Simulation summary

Formula & Space group & Theory & Remark & Result \\
\hline
Hg$_{2}$SSe & P-4m2 & GGA-PBE & - & conventional cell volume 115.5 Å³; number of formula units Z 1 \\
CaSbN & P2$_{1}$/m & r2SCAN+D3(BJ)-ATM & - & unit cell volume 122.3 Å³; number of formula units Z 2 \\
Cs$_{2}$Ag$_{2}$HfSe$_{4}$ & C222 & r²SCAN & - & cell volume (18 atoms) 579.9 Å³ \\
NaZn$_{2}$Al$_{2}$ & I4/mmm & PET-OMat-S (machine-learned potential) & - & volume of the conventional unit cell (Z = 2) 198.5 Å³ \\
Sr2CaReO6 & P21/c & r²SCAN & - & cell volume (20 atoms) 275.2 Å³; volume per atom 13.76 Å³ \\
Mg2CdO3 & P2/m & MACE-MPA-0 (machine-learned potential) & - & cell volume (12 atoms) 133.5 Å³ \\
Cd2HgZnTe4 & P-4m2 & GAM & - & unit cell volume (8 atoms) 295.4 Å³ \\
MnTaMoIr & P42/mmc & r²SCAN & doubtful & unit cell volume 122.2 Å³; number of formula units Z 2; volume per atom 15.28 Å³ \\
CsIF2 & P63/mmc & r²SCAN & - & unit cell volume 263.6 Å³; number of atoms in the cell 8 \\
Hf$_{3}$SnH & Pm-3m & MACE-MPA-0 (machine-learned potential) & - & volume of the conventional unit cell (5 atoms) 87.26 Å³ \\
ordered PbS$_{0.25}$Te$_{0.25}$Se$_{0.5}$ & P4/mmm & HSE06 & - & volume of the unit cell 240.6 Å³; number of atoms in the cell 8; volume per atom 30.08 Å³ \\
InGaN$_{2}$ & P-4m2 & LDA & - & unit cell volume 51.95 Å³; number of formula units Z 1 \\
Al$_{2}$Hf$_{3}$N$_{5}$ & I4/mmm & r²SCAN & - & unit-cell volume (Z = 2) 212.2 Å³ \\
ScTlTe$_{2}$ & I4/mcm & r²SCAN & - & cell volume V 555.0 Å³; number of atoms in the cell 16 \\
Zr$_{3}$SnO$_{8}$ & Pm-3m & AM05 & - & conventional cell volume 131.0 Å³; number of atoms in the cell 12; volume per atom 10.91 Å³ \\
Fe$_{8}$Co$_{7}$Cu & Pm-3m & r²SCAN & - & unit cell volume (16 atoms) 183.7 Å³ \\
Ag$_{2}$CoAl$_{3}$ & P4/mmm & WC & - & volume of the unit cell (Z = 1) 86.67 Å³; volume per atom 14.44 Å³ \\
Cs$_{2}$PdS$_{2}$ & Immm & r2SCAN+SOC & - & volume of the conventional unit cell 293.5 Å³; number of formula units Z 2 \\
ZnCdCu4Si2Se8 & Pm & PET-OMat-S+D3(BJ) (machine-learned potential) & - & unit-cell volume 343.5 Å³; number of atoms in the cell 16 \\
copper indium oxide & P3m1 & GGA-PBEsol & - & unit cell volume 54.49 Å³; number of atoms in the cell 4 \\
PbSbF$_{7}$ & P2$_{1}$/c & r²SCAN & - & cell volume 553.7 Å³; number of formula units Z 4; volume per atom 15.38 Å³ \\
H2P2ZrO6 & P-3 & PET-OMat-S+D3(BJ) (machine-learned potential) & - & unit-cell volume 136.5 Å³; number of atoms in the cell 11; volume per atom 12.41 Å³ \\
Zn$_{3}$NCl$_{2}$I & Pm & r2SCAN+rVV10 & - & unit-cell volume (7 atoms) 148.9 Å³ \\
ScInGa2N4 & Pm & GGA-PBE & - & volume of the conventional unit cell 109.0 Å³; number of formula units Z 1 \\